Mn2Ni3Ga (space group C2/m) by r2SCAN meta-GGA → density 8.11 g/cm³, energy above competing phases 15 meV/atom, cohesive energy 4.22 eV/atom, states at Fermi level 0.37 per eV per atom
Ge20In20Te60 glass by r²SCAN+rVV10 (remark: a learned potential made the glass) → density 5.65 g/cm³
Pd3Cu5Co (space group No. 44) by DFT (PBEsol) → density 10.31 g/cm³, mean distance to the nearest neighbour 2.551 Å, lattice constant a 3.526 Å, lattice constant b 8.042 Å, lattice constant c 7.906 Å, mean distance from Pd to its 12 nearest neighbours 2.610 Å
copper(I) telluride (space group No. 214), spin-unpolarized by r²SCAN+rVV10 → density 7.71 g/cm³, cohesive energy 3.51 eV/atom, states at Fermi level 0.162 per eV per atom [measured: Cu2Te (hexagonal, P6/mmm): density 7.27 g/cm³; Cu2Te (phase not stated): cohesive energy 3.18 eV per atom (heats of formation)]
CuLuBaS3 (space group No. 63) by r2SCAN meta-GGA → density 5.823 g/cm³, mean distance to the nearest neighbour 2.521 Å, lattice constant a 3.964 Å, lattice constant b 13.49 Å, lattice constant c 10.06 Å, mean distance from the Lu site to its 6 nearest neighbours 2.696 Å
Rb4H4Te2O10·10H2O (space group No. 2) by r²SCAN+rVV10 → density 3.04 g/cm³, energy above competing phases -15 meV/atom, cohesive energy 3.67 eV/atom
Pt3Ca5 (space group No. 140) by r²SCAN+rVV10 → density 6.85 g/cm³, energy above competing phases 25 meV/atom, cohesive energy 4.49 eV/atom, states at Fermi level 0.30 per eV per atom
amorphous In60Zn27Ga13 oxide by r²SCAN+rVV10 (remark: a learned potential made the glass) → density 6.37 g/cm³
amorphous Fe82Nb18 by r2SCAN meta-GGA (remark: a learned potential made the glass) → density 7.933 g/cm³, mean coordination 12.605, mean bond length 2.656 Å, formation energy 0.145 eV/atom
Zn3SrBa3Cl14 (space group No. 157) by r2SCAN meta-GGA → density 3.665 g/cm³, mean distance to the nearest neighbour 2.583 Å, lattice constant a 8.636 Å, lattice constant c 8.361 Å, mean distance from the Cl site to its first shell of neighbours 2.721 Å
BaSr12Ca6 (space group R-3) by r2SCAN meta-GGA → density 2.37 g/cm³
Ti6Al2C (space group Fm-3m) by r2SCAN meta-GGA → density 4.21 g/cm³, energy above competing phases 48 meV/atom, cohesive energy 5.22 eV/atom, states at Fermi level 1.16 per eV per atom
FeP2O7 (space group No. 4) by r²SCAN+U → density 2.81 g/cm³, energy above competing phases 96 meV/atom
ZnNa2SiTe4 (space group No. 121) by r2SCAN meta-GGA → density 4.70 g/cm³, energy above competing phases 39 meV/atom, cohesive energy 2.79 eV/atom
Y2Ir3Si4 (space group Cmce) by r2SCAN meta-GGA → density 9.84 g/cm³, energy above competing phases 115 meV/atom, cohesive energy 6.36 eV/atom, states at Fermi level 0.39 per eV per atom
chalcopyrite BeSnAs2 (space group I-42d) by r²SCAN+rVV10 → density 5.24 g/cm³, energy above competing phases -77 meV/atom, cohesive energy 3.62 eV/atom
ordered Ga0.25Al0.75Sb (space group No. 31) by r²SCAN+rVV10 → density 4.56 g/cm³, energy above competing phases 12 meV/atom, cohesive energy 3.39 eV/atom
holmium aluminate (space group No. 62) by r²SCANh → density 7.98 g/cm³, energy above competing phases -8 meV/atom
Pb3MgTeSe3 (space group No. 6) by DFT (PBEsol) → density 7.537 g/cm³, mean distance to the nearest neighbour 2.918 Å, lattice constant a 7.452 Å, lattice constant b 4.255 Å, lattice constant c 7.464 Å, β of the conventional cell 109.9 °
GaCuTi2 (space group No. 123) by r2SCAN meta-GGA → density 6.37 g/cm³, energy above competing phases 28 meV/atom, cohesive energy 4.37 eV/atom, states at Fermi level 0.51 per eV per atom
49.6In2O3–45SnO2–5.4Ga2O3 glass (mol%) by r²SCAN+rVV10 (remark: a learned potential made the glass) → density 6.69 g/cm³
amorphous Zn38Sn29Zr28Ga5 oxide by r²SCAN+rVV10 (remark: a learned potential made the glass) → density 5.934 g/cm³, Young's modulus 128.522 GPa, mean coordination of the cations 5.487, mean bond length 2.065 Å, formation energy -2.317 eV/atom
In6Te7 (space group P21/m) by r²SCAN+rVV10 → density 6.48 g/cm³, energy above competing phases 55 meV/atom, cohesive energy 2.95 eV/atom, states at Fermi level 0.04 per eV per atom
glassy Fe40B35Co25 by r2SCAN meta-GGA (remark: a learned potential made the glass) → density 7.35 g/cm³
Ni3Be2Si4 (space group Imm2) by r2SCAN meta-GGA → density 4.65 g/cm³, energy above competing phases 69 meV/atom, cohesive energy 4.80 eV/atom, states at Fermi level 0.35 per eV per atom
Co7Ta (space group No. 225) by r2SCAN meta-GGA → density 10.68 g/cm³, mean distance to the nearest neighbour 2.536 Å, lattice constant a 7.172 Å, mean distance from the Co site to its 12 nearest neighbours 2.536 Å
HfCoNi4 (space group F-43m) by DFT (PBEsol) → density 10.94 g/cm³, mean distance to the nearest neighbour 2.452 Å, lattice constant a 6.594 Å, mean distance from the Co site to its 16 nearest neighbours 2.762 Å
amorphous Ge20Te30S25Se25 by r²SCAN+rVV10 (remark: a learned potential made the glass) → density 4.204 g/cm³, Young's modulus 15.7 GPa, mean coordination 2.45, mean bond length 2.431 Å, formation energy -0.106 eV/atom
Hf3Zr3CoIn2 (space group P-62m) by r2SCAN meta-GGA → density 9.621 g/cm³, mean distance to the nearest neighbour 2.821 Å, lattice constant a 8.076 Å, lattice constant c 3.354 Å, mean distance from Zr to its 2 nearest neighbours 2.579 Å, mean distance from Hf to its 2 nearest neighbours 3.015 Å
LiGaGeSe4 (space group I-4) by DFT (PBEsol) → density 4.563 g/cm³, mean distance to the nearest neighbour 2.414 Å, lattice constant a 5.716 Å, lattice constant c 10.36 Å, mean distance from the Li site to its 4 nearest neighbours 2.564 Å
MgScIrPb (space group F-43m) by r2SCAN meta-GGA → density 10.49 g/cm³, mean distance to the nearest neighbour 2.888 Å, lattice constant a 6.670 Å, mean distance from the Pb site to its 8 nearest neighbours 2.888 Å
As30Ge20Te50 glass by r²SCAN+rVV10 (remark: a learned potential made the glass) → density 5.283 g/cm³, Young's modulus 23.1 GPa, mean coordination 2.73, mean bond length 2.609 Å, formation energy 0.0764 eV/atom